Task: estimate the r2SCAN meta-GGA result for CuAlGeS4 in No. 82.
Answer: electron mass m* in the basal (ab) plane 0.56 m_e and conduction-band effective mass along c 0.54 m_e

Q: What does r²SCAN+U give for V4O5F7 in No. 1?
A: The electron effective mass along b is 0.76 m_e and the effective mass of electrons along the crystallographic a axis is 3.8 m_e.

Q: What does r²SCAN+rVV10 give for InSnF3 in No. 11?
A: The conduction-band effective mass normal to the (001) plane is 0.80 m_e, the effective mass of electrons along the crystallographic a axis is 1.3 m_e and the electron effective mass along b is 1.5 m_e.

Q: What does r²SCAN+rVV10 give for Rb5GdO4 in No. 59?
A: The effective mass of electrons along the crystallographic a axis is 0.45 m_e, the electron effective mass along b is 0.47 m_e and the conduction-band effective mass along c is 0.50 m_e.

Q: What does r²SCAN+rVV10 give for DyAl3Cl12 in No. 151?
A: The conduction-band effective mass along c is 28 m_e.

Task: estimate the r²SCAN+rVV10 result for C26H38N4NiO4 in No. 2.
Answer: electron effective mass along a direction 10° from [101] 5.3 m_e, electron effective mass along a direction 14° from [10−1] 8.2 m_e and effective mass of electrons (4° from the normal to the a–c plane) 30 m_e

Q: What does r2SCAN meta-GGA give for LiNbO3-type ZnGeO3 in R3c?
A: The electron mass m* in the basal (ab) plane is 0.27 m_e and the conduction-band effective mass along c is 0.26 m_e.

Q: What does r²SCAN+U give for LiAg2MnCl6 in No. 1?
A: The electron effective mass along a direction 4° from [101] is 1.9 m_e, the electron effective mass along a direction 18° from [1−1−1] is 5.8 m_e and the electron effective mass along a direction 18° from [11−1] is 18 m_e.

Task: estimate the r2SCAN meta-GGA result for Zn3SeS2 in No. 9.
Answer: conduction-band effective mass at 19° from the c axis 0.18 m_e, effective mass of conduction electrons along a direction inclined 19° to the reciprocal lattice vector a* 0.18 m_e and electron effective mass along b 0.18 m_e

Task: estimate the r²SCAN+rVV10 result for Cs5AuPoO2 in P4/mmm.
Answer: electron mass m* in the basal (ab) plane 1.2 m_e and conduction-band effective mass along c 0.67 m_e

Q: What does r2SCAN meta-GGA give for YScCS in No. 186?
A: The electron mass m* in the basal (ab) plane is 0.26 m_e and the conduction-band effective mass along c is 0.75 m_e.

Task: estimate the r²SCAN+rVV10 result for K2HoScTe4 in No. 10.
Answer: electron effective mass along b 0.47 m_e, effective mass of conduction electrons along a direction inclined 9° to the reciprocal lattice vector a* 0.70 m_e and conduction-band effective mass at 9° from the c axis 1.2 m_e

Task: estimate the r²SCAN+rVV10 result for Rb3Sc2TiTe6 in No. 12.
Answer: electron effective mass along b 2.0 m_e, effective mass of electrons at an angle of 3° to the crystallographic a axis 2.4 m_e and conduction-band effective mass at 3° from the normal to the (001) plane 7.8 m_e

Q: What does r2SCAN meta-GGA give for KGdPdO3 in No. 12?
A: The electron effective mass along b is 0.18 m_e and the effective mass of electrons at an angle of 6° to the crystallographic a axis is 35 m_e.

Task: estimate the r²SCAN+rVV10 result for C6H5ClN2O in P21/c.
Answer: electron effective mass along b 7.5 m_e, electron effective mass along a direction 5° from [10−1] 13 m_e and electron effective mass along a direction 20° from [101] 21 m_e

Task: estimate the r²SCAN+U+rVV10 result for BeFe2Br8 in P1.
Answer: effective mass of conduction electrons along a direction inclined 9° to the reciprocal lattice vector a* 38 m_e

Q: What does r²SCAN+rVV10 give for C12H10O2S2 in No. 14?
A: The electron effective mass along b is 0.88 m_e, the conduction-band effective mass along c is 2.2 m_e and the electron effective mass perpendicular to the bc plane is 48 m_e.

Task: estimate the r²SCAN+rVV10 result for TlCuThSe3 in Cmcm.
Answer: effective mass of electrons along the crystallographic a axis 0.62 m_e, electron effective mass along b 1.5 m_e and conduction-band effective mass along c 5.2 m_e

Q: What does r²SCAN+rVV10 give for C6H18Cl4P2Re in No. 14?
A: The electron effective mass along b is 21 m_e and the electron effective mass along a direction 22° from [101] is 22 m_e.

Task: estimate the r²SCAN+rVV10 result for RbTiSe3 in P-1.
Answer: effective mass of electrons at an angle of 8° to the crystallographic a axis 0.78 m_e, conduction-band effective mass at 10° from the normal to the (001) plane 1.8 m_e and effective mass of electrons (8° from the normal to the a–c plane) 20 m_e

Task: estimate the r2SCAN meta-GGA result for NaCaScF6 in No. 102.
Answer: electron mass m* in the basal (ab) plane 18 m_e and conduction-band effective mass along c 42 m_e

Task: estimate the r²SCAN+rVV10 result for YBrF2 in No. 166.
Answer: electron mass m* in the basal (ab) plane 1.6 m_e and conduction-band effective mass along c 6.5 m_e

Q: What does r²SCAN+rVV10 give for C13H10N4O4 in No. 2?
A: The electron effective mass along a direction 12° from [101] is 1.2 m_e, the electron effective mass along a direction 14° from [1−1−1] is 8.2 m_e and the electron effective mass along a direction 16° from [11−1] is 15 m_e.

Q: What does r²SCAN+U+rVV10 give for Ge2VI6 in No. 12?
A: The electron effective mass along b is 0.29 m_e, the conduction-band effective mass at 18° from the normal to the (001) plane is 0.90 m_e and the effective mass of electrons at an angle of 18° to the crystallographic a axis is 3.6 m_e.